LAK run on Cs2YbCl4 (I4/mmm) finished: volume of the conventional unit cell = 487.5 Å³, number of formula units Z = 2
PET-OMat-S (machine-learned potential) run on tetragonal Ga4SbAs2P (P-42m) finished: volume of the conventional unit cell (8 atoms) = 196.4 Å³
r2SCAN+U run on orthorhombic LaVO3 (Imma) finished: volume of the conventional unit cell = 242.0 Å³, number of formula units Z = 4, volume per atom = 12.10 Å³
PBE run on orthorhombic Au2PbSb2 (Cmcm) finished: volume of the conventional unit cell (Z = 4) = 640.7 Å³
r2SCAN run on orthorhombic Ni3Si2 (Cmcm) finished: volume of the conventional unit cell = 889.6 Å³, number of formula units Z = 16
r2SCAN run on CsK2F3 (P-3m1) finished: volume of the conventional unit cell (Z = 1) = 128.2 Å³
optB88-vdW run on tetragonal Si (I4/mmm) finished: volume of the conventional unit cell = 31.11 Å³, number of atoms in the cell = 2, volume per atom = 15.55 Å³
PBE run on CrNbC2 (P-6m2) finished: volume of the conventional unit cell (4 atoms) = 39.94 Å³
r2SCAN run on cubic Sr3SnS4 (Pm-3m) finished: volume of the conventional unit cell = 215.0 Å³, number of atoms in the cell = 8
r2SCAN+rVV10 run on rhombohedral PbBi2Se4 (R3m) finished: volume of the conventional unit cell (hexagonal axes, 21 atoms) = 614.5 Å³
PBE+D3(BJ) run on Ga2SeS (P63mc) finished: volume of the conventional unit cell = 183.9 Å³, number of formula units Z = 2, volume per atom = 22.98 Å³
r2SCAN run on tetragonal In3PSb2 (P4/mmm) finished: volume of the conventional unit cell (Z = 1) = 148.7 Å³
SevenNet-l3i5 (machine-learned potential) run on Cr2FeRuN (P4/mmm) finished: volume of the conventional unit cell = 54.73 Å³, number of atoms in the cell = 5
PET-OMAD-S (machine-learned potential) run on chalcopyrite InGaP2 finished: volume of the conventional unit cell = 361.7 Å³, number of formula units Z = 4
r2SCAN run on tetragonal W5Si3 (P4/nmm) finished: volume of the conventional unit cell (16 atoms) = 232.3 Å³
BEEF-vdW run on rock-salt ScSb (Fm-3m) finished: volume of the conventional unit cell (Z = 4) = 207.1 Å³
r2SCAN run on full-Heusler AlTaFe2 (Fm-3m) finished: volume of the conventional unit cell = 201.9 Å³, number of formula units Z = 4, volume per atom = 12.62 Å³
r2SCAN run on Pt4SiPb3 (Pm) finished: volume of the conventional unit cell (Z = 1) = 165.9 Å³
r2SCAN+U run on trigonal Cu2CoCrO4 (P-3m1) finished: volume of the conventional unit cell = 82.56 Å³, number of formula units Z = 1
CHGNet 0.3.0 (machine-learned potential) run on GdZn (Pm-3m) finished: volume of the conventional unit cell = 47.34 Å³, number of atoms in the cell = 2, volume per atom = 23.67 Å³
PET-OMAD-S (machine-learned potential) run on Tl2Cu2STe (Amm2) finished: volume of the conventional unit cell = 309.3 Å³, number of atoms in the cell = 12
r2SCAN run on cubic Tm4Ir7Ge6 (Im-3m) finished: volume of the conventional unit cell = 569.5 Å³, number of atoms in the cell = 34
LDA run on cubic Zn3CdTe4 (P-43m) finished: volume of the conventional unit cell = 232.7 Å³, number of formula units Z = 1
r2SCAN run on trigonal Sr2Ag3Se4 (P-3m1) finished: volume of the conventional unit cell (Z = 2) = 481.1 Å³
PBE run on rock-salt FeO (remark: doubtful) finished: volume of the conventional unit cell = 80.04 Å³, number of atoms in the cell = 8
PBEsol run on rhombohedral CuSbS2 (R3m) finished: volume of the conventional unit cell (hexagonal axes, 12 atoms) = 255.0 Å³
BEEF-vdW run on cubic MgHfZn2 (Fm-3m) finished: volume of the conventional unit cell (16 atoms) = 284.2 Å³, volume per atom = 17.76 Å³
PET-OMat-S (machine-learned potential) run on trigonal Ti2Mo2CN3 (P3m1) finished: volume of the conventional unit cell (8 atoms) = 80.40 Å³
r2SCAN run on monoclinic Ag5Mn4Ga5CrTe15 (Cm) finished: volume of the conventional unit cell = 1853 Å³, number of atoms in the cell = 60
MACE-MPA-0 (machine-learned potential) run on trigonal LiGeBiTe3 (P3m1) finished: volume of the conventional unit cell = 176.2 Å³, number of atoms in the cell = 6
PBE run on tetragonal RbAg2VS4 (I-42m) finished: volume of the conventional unit cell = 397.6 Å³, number of formula units Z = 2
vdW-DF2 run on trigonal AlIr2Sn2 (P-3m1) (remark: doubtful: it relaxed to a cell whose proportions differ from the given one's by over 8%) finished: volume of the conventional unit cell (Z = 1) = 105.9 Å³, volume per atom = 21.17 Å³